Simulation summary

crystal, space group, functional, result
monoclinic SrSe₂, C2/c, PBEsol+D3, volume of the unit cell 329.0 Å³; number of atoms in the cell 12
tetragonal SnNi₂Y₂, P4/mbm, r²SCAN, unit cell volume 197.6 Å³; number of atoms in the cell 10
MgGeSe2, P-3m1, SCAN, volume of the unit cell 87.41 Å³; number of formula units Z 1; volume per atom 21.85 Å³
Ba2LuO3F, P4/nmm, HSE, cell volume 252.6 Å³; number of formula units Z 2; volume per atom 18.04 Å³
orthorhombic perovskite NbEuO₃, -, r²SCAN, conventional cell volume 259.2 Å³; number of formula units Z 4; volume per atom 12.96 Å³
tetragonal IrRh₂Ni, P4mm, r²SCAN, unit cell volume 52.36 Å³; number of formula units Z 1
Ruddlesden-Popper Zr₂Ba₃S₇, I4/mmm, r²SCAN, unit cell volume (Z = 2) 646.7 Å³; volume per atom 26.95 Å³
tetragonal Au₈V, I4/mmm, r²SCAN, unit cell volume (18 atoms) 312.7 Å³